r2SCAN+rVV10 gives Pd$_7$PtIn$_2$Al$_2$ in Pm, No. 6 a volume of the unit cell (12 atoms) of 184.2 Å³. PET-MAD-S 1.6+D3(BJ) (machine-learned potential) gives SrPbF$_6$ (strontium hexafluoroplumbate) in R$\bar{3}$m, No. 166 a volume of the unit cell (hexagonal axes) of 346.0 Å³ and a number of formula units Z of 3. r2SCAN meta-GGA gives antiperovskite Mn$_3$PdN (remark: not the ground state; doubtful) a volume of the unit cell (5 atoms) of 64.00 Å³. r2SCAN meta-GGA gives Th$_2$Co$_{15}$Br$_2$ in P$\bar{3}$, No. 147 a volume of the unit cell (19 atoms) of 313.1 Å³. SevenNet-0 (machine-learned potential) predicts that AgCuHgSnTe$_4$ in I$\bar{4}$, No. 82 has a volume of the unit cell of 527.7 Å³ and a number of formula units Z of 2. r2SCAN meta-GGA gives Tl$_4$SbPBi$_2$ in I$\bar{4}$, No. 82 a volume of the unit cell of 583.5 Å³ and a number of formula units Z of 2. PET-OMat-S (machine-learned potential) gives La4Bi2AsN2 in C2/m a volume of the unit cell of 569.6 Å³ and a number of atoms in the cell of 18. r2SCAN meta-GGA gives Ca$_3$WO$_6$ (tricalcium tungstate) in C2/m, No. 12 a volume of the unit cell of 261.6 Å³ and a number of formula units Z of 2. MACE-MPA-0 (machine-learned potential) predicts that Sr2ZrSnO6 in Amm2 has a volume of the unit cell of 286.9 Å³ and a number of formula units Z of 2. DFT-LDA predicts that ordered Hg$_{0.5}$Zn$_{0.5}$S$_{0.25}$Se$_{0.75}$ in R3m, No. 160 has a volume of the unit cell (hexagonal axes, 24 atoms) of 576.2 Å³. r2SCAN+U predicts that Sr$_7$Cu$_{16}$ZnO$_{24}$ in Cm, No. 8 has a volume of the unit cell (Z = 2) of 1252 Å³. MACE-MPA-0 (machine-learned potential) gives YbAu$_3$ in Pmmn, No. 59 a volume of the unit cell (8 atoms) of 158.0 Å³. r2SCAN meta-GGA predicts that Ag2ZnIn2S5 in Cm has a volume of the unit cell (Z = 2) of 469.4 Å³ and a volume per atom of 23.47 Å³. PBE0 predicts that Ca$_5$(BO$_3$)$_3$F in Cm, No. 8 has a volume of the unit cell (36 atoms) of 455.4 Å³. r2SCAN meta-GGA predicts that Pd$_3$TeO$_6$ in R$\bar{3}$, No. 148 has a volume of the unit cell (hexagonal axes, Z = 3) of 355.2 Å³. rVV10 predicts that ordered NbSe$_{0.75}$S$_{1.25}$ in P3m1, No. 156 has a volume of the unit cell of 251.9 Å³, a number of atoms in the cell of 12 and a volume per atom of 20.99 Å³.